r2SCAN+rVV10 predicts that AlSr (P6_3/mmc) has a layer strain upon isolation from the bulk of 0.6 %, a bulk interlayer spacing of 8.41 Å and a shortest distance between atoms in adjacent layers of 4.65 Å.
GGA-PBEsol gives MoWTaC3 (R3) (remark: without LO-TO splitting) a highest-frequency Γ mode without LO–TO splitting of 634 1/cm.
GGA-PBEsol predicts that KCs4CuO2Se (P4/mmm) has a Hill-averaged shear modulus G_H of 8.08 GPa, a Young's modulus (Voigt–Reuss–Hill average) of 21.62 GPa, an elastic constant C11 of 39.04 GPa, an elastic constant C12 of 9.84 GPa and an elastic constant C13 of 13.35 GPa.
r²SCAN predicts that PdTaHf2 (P4/mmm) has a Re(ε) at 633 nm of -9.8 and an ε″(633 nm) of 20.